First-principles data

With HSE06, we obtain for a vacancy on the F sublattice in tetragonal Cu1 F1 S1 Sr1 in P4/nmm a trap level Et − Ev (0/+) of 2.03 eV and a trap depth Ec − Et (0/+) of 0.84 eV.

With HSE06, we obtain for antisite Cs on the Pr sublattice in monoclinic Cs3 Pm1 Pr2 S6 in C2/m (remark: further charges may be stable; 4f levels left out) a trap level Et − Ev (2−/−) of 0.72 eV and a trap depth Ec − Et (2−/−) of 2.28 eV.

With r2SCAN with HSE06 band edges, we obtain for Li at the Zn position in tetragonal As4 Ga2 Si1 Zn1 in I-42m a trap level Et − Ev (−/0) of 0.02 eV and a trap depth Ec − Et (−/0) of 1.66 eV.

With PBE0, we obtain for a vacancy on the O sublattice next to Cu at the Zn position in wurtzite ZnO in P6₃mc a trap level Et − Ev (+/2+) of 1.96 eV and a trap level Et − Ev (−/+) of 2.31 eV.

With DD-RSH-CAM, we obtain for Li in an interstitial position in monoclinic O5 Pd1 Se2 in C2/c (remark: further charges may be stable) a trap level Et − Ev (0/+) of 3.03 eV and a trap depth Ec − Et (0/+) of 1.75 eV.

With r2SCAN, we obtain for Zn at the Ga position next to Mg at the Ga position in zinc-blende GaP a trap level Et − Ev (2−/−) of 0.30 eV.

With HSE06, we obtain for Be at the Ti position in anatase TiO₂ (remark: further charges may be stable) a trap level Et − Ev (2−/+) of 1.69 eV and a trap depth Ec − Et (2−/+) of 1.98 eV.

Calculations on C at the N position in cubic K3 N11 P6 in P4₁32 (8c site (0.2, 0.2, 0.2)) with HSE06 yield a trap level Et − Ev (0/+) of 0.29 eV, a trap depth Ec − Et (0/+) of 5.10 eV, a trap level Et − Ev (−/0) of 1.86 eV and a trap depth Ec − Et (−/0) of 3.54 eV.

With r2SCAN, we obtain for La at the Ta position in amorphous Ta₂O₅ (mean value for the sites sampled) (remark: the same calculation in HSE06 failed its lab check; a learned potential made the glass) a trap level Et − Ev (−/0) of 1.48 eV, a trap level Et − Ev (2−/−) of 0.71 eV and a trap level Et − Ev (2−/0) of 1.10 eV.

With r2SCAN with HSE06 band edges, we obtain for H on Si's site in diamond cubic Si in Fd-3m a trap level Et − Ev (0/+) of 0.39 eV, a trap depth Ec − Et (0/+) of 0.75 eV, a trap level Et − Ev (−/0) of 0.92 eV and a trap depth Ec − Et (−/0) of 0.22 eV. Experimentally, Si (Fd-3m) has a defect level below the conduction band of 0.16 eV (for H, donor, DLTS) and a defect level below the conduction band of 0.6 eV (for H, acceptor (0/-), isolated atomic hydrogen).

With HSE06, we obtain for a vacancy on the Hf sublattice next to Nb at the Hf position in monoclinic HfO₂ (remark: the host may rearrange around Nb_Hf–v_Hf(+1); Nb_Hf–v_Hf can rearrange into a lower defect) a trap level Et − Ev (3−/+) of 1.79 eV and a trap depth Ec − Et (3−/+) of 3.90 eV.

With r2SCAN, we obtain for electrons trapped by the film itself in amorphous Y₂O₃ (mean value for the sites sampled) (remark: the same calculation in HSE06 failed its lab check; a learned potential made the glass) a trap level Et − Ev (−/0) of 3.91 eV, a trap level Et − Ev (2−/−) of 4.14 eV and a trap level Et − Ev (2−/0) of 4.03 eV.

Calculations on antisite Cu on the Nb sublattice in sulvanite-type Cu₃NbTe₄ with HSE06 yield a trap level Et − Ev (−/0) of 0.54 eV, a trap depth Ec − Et (−/0) of 0.98 eV, a trap level Et − Ev (2−/−) of 1.02 eV and a trap depth Ec − Et (2−/−) of 0.50 eV.

With r2SCAN with HSE06 band edges, we obtain for Be on Ga's site in zinc-blende GaAs in F-43m a trap level Et − Ev (−/0) of 0.03 eV and a trap depth Ec − Et (−/0) of 1.32 eV. In experiments on GaAs (F-43m), the defect level above the valence band is 0.028 eV (for Be, shallow acceptor). In experiments on GaAs (zincblende, F-43m), the defect level above the valence band is 0.028 eV (for Be, acceptor).

Calculations on a vacancy on the Rb sublattice in monoclinic Na3 O6 Rb2 Re1 in C2/m with HSE06 yield a trap level Et − Ev (2+/3+) of 0.71 eV, a trap depth Ec − Et (2+/3+) of 2.84 eV, a trap level Et − Ev (+/2+) of 0.87 eV, a trap depth Ec − Et (+/2+) of 2.67 eV, a trap level Et − Ev (−/+) of 1.35 eV and a trap depth Ec − Et (−/+) of 2.19 eV.

Calculations on Zr at the Sc position in MgSc₂Se₄ spinel with HSE06 yield a trap level Et − Ev (0/+) of 1.79 eV and a trap depth Ec − Et (0/+) of 0.24 eV.

Calculations on Mg at the Y position in monoclinic B1 O12 S3 Y1 in C2/c with DD-RSH-CAM (remark: further charges may be stable) yield a trap level Et − Ev (−/0) of 2.94 eV and a trap depth Ec − Et (−/0) of 7.65 eV.

With HSE06, we obtain for Sb at the Ge position in tetragonal Ge1 S4 Si1 in I-4 a trap level Et − Ev (0/+) of 1.94 eV, a trap depth Ec − Et (0/+) of 1.64 eV, a trap level Et − Ev (−/0) of 2.15 eV and a trap depth Ec − Et (−/0) of 1.43 eV.

With DD-RSH-CAM, we obtain for Al at the Ge position in FeSi-type RuGe a trap level Et − Ev (−/0) of 0.00 eV and a trap depth Ec − Et (−/0) of 0.35 eV.

With HSE06, we obtain for Pr at the Mg position in tetragonal Be1 Mg1 P4 Sn2 in I-4 (remark: further charges may be stable; 4f levels left out) a trap level Et − Ev (−/+) of 1.68 eV and a trap depth Ec − Et (−/+) of 0.20 eV.

With HSE06, we obtain for a vacancy on the O sublattice in rhombohedral O24 P6 Sr1 Zr4 in R-3 (18f site at (0.0, 0.18, 0.09)) a trap level Et − Ev (0/2+) of 3.25 eV, a trap depth Ec − Et (0/2+) of 3.16 eV, a trap level Et − Ev (−/0) of 5.66 eV and a trap depth Ec − Et (−/0) of 0.76 eV.

With DD-RSH-CAM, we obtain for a vacancy on the O sublattice in rhombohedral B1 Cl2 K1 O3 Zn2 in R32 (remark: further charges may be stable) a trap level Et − Ev (0/2+) of 4.59 eV and a trap depth Ec − Et (0/2+) of 4.08 eV.

Calculations on N at the Se position in monoclinic In1 Na3 Se6 Tm2 in C2/m (4i Wyckoff site with reduced coordinates (0.25, 0, 0.73)) with HSE06 (remark: further charges may be stable; 4f levels left out) yield a trap level Et − Ev (−/+) of 0.50 eV and a trap depth Ec − Et (−/+) of 1.71 eV.

Calculations on a vacancy on the vanadium sublattice in orthorhombic Ga1 O4 V1 in Cmcm with HSE06 (remark: further charges may be stable) yield a trap level Et − Ev (+/2+) of 1.12 eV, a trap depth Ec − Et (+/2+) of 3.64 eV, a trap level Et − Ev (0/+) of 2.70 eV, a trap depth Ec − Et (0/+) of 2.06 eV, a trap level Et − Ev (−/0) of 2.82 eV and a trap depth Ec − Et (−/0) of 1.94 eV.

With HSE06, we obtain for Sc vacancy in ScPSe3S in P-1 (remark: further charges may be stable) a trap level Et − Ev (+/2+) of 0.07 eV, a trap depth Ec − Et (+/2+) of 1.94 eV, a trap level Et − Ev (−/+) of 0.80 eV, a trap depth Ec − Et (−/+) of 1.20 eV, a trap level Et − Ev (3−/−) of 1.76 eV and a trap depth Ec − Et (3−/−) of 0.25 eV.

With HSE06, we obtain for the N self-interstitial in tetragonal Be1 C1 N2 in I-4m2 a trap level Et − Ev (0/+) of 1.21 eV, a trap depth Ec − Et (0/+) of 3.80 eV, a trap level Et − Ev (−/0) of 2.17 eV, a trap depth Ec − Et (−/0) of 2.83 eV, a trap level Et − Ev (2−/−) of 2.44 eV and a trap depth Ec − Et (2−/−) of 2.57 eV.

Calculations on a vacancy on the O sublattice in rhombohedral B4 Ga3 Nd1 O12 in R32 (18f site at (0.03, 0.22, 0.19)) with r2SCAN with HSE06 band edges (remark: 4f levels left out) yield a trap level Et − Ev (0/2+) of 3.70 eV, a trap depth Ec − Et (0/2+) of 2.94 eV, a trap level Et − Ev (2−/0) of 5.21 eV and a trap depth Ec − Et (2−/0) of 1.43 eV.

With r2SCAN with HSE06 band edges, we obtain for Lu on V's site in scheelite-type LuVO4 in I41/a a trap level Et − Ev (2−/−) of 1.64 eV and a trap depth Ec − Et (2−/−) of 2.54 eV.

With r2SCAN with HSE06 band edges, we obtain for Ni at the At position in triclinic At4 Ge1 O12 in P-1 (2i Wyckoff site with reduced coordinates (0.01, 0.72, 0.33)) a trap level Et − Ev (4−/3−) of 2.74 eV and a trap depth Ec − Et (4−/3−) of 0.56 eV.

With r2SCAN with HSE06 band edges, we obtain for the Ge self-interstitial in tetragonal Ca4 Ge1 P4 in P4₂/nmc (remark: further charges may be stable) a trap level Et − Ev (0/+) of 0.78 eV and a trap depth Ec − Et (0/+) of 0.03 eV.

With r2SCAN with HSE06 band edges, we obtain for Zr on Er's site in ErMoO4Cl in C2/m (remark: further charges may be stable; 4f levels left out) a trap level Et − Ev (0/+) of 2.33 eV and a trap depth Ec − Et (0/+) of 1.43 eV.

Calculations on the O self-interstitial in trigonal As2 Ca1 O6 in P-31m with r2SCAN with HSE06 band edges (remark: further charges may be stable) yield a trap level Et − Ev (0/+) of 1.72 eV and a trap depth Ec − Et (0/+) of 3.99 eV.